1. inverse Heusler Mn2CoSi in F-43m: r²SCAN bulk modulus B 168 GPa
2. C38H30S2 in P-1: r²SCAN+rVV10 electron m* at 14° relative to [11−1] 5.9 mₑ, m_e* at 21° from the (100) plane normal 18 mₑ